DFT results

Calculations on Tl3InZr2O10 (Pmn21, no. 31) with DFT (r2SCAN) (remark: no self-trapped carrier was found) yield an electron self-trapping energy of 0.00 eV.
Calculations on KBaCeTaO6 (F-43m) with DFT (r2SCAN) yield an electron self-trapping energy of 0.80 eV, a depth of the self-trapped electron's level of 1.43 eV and a self-trapping energy of an electron on a metal or metalloid of 0.80 eV.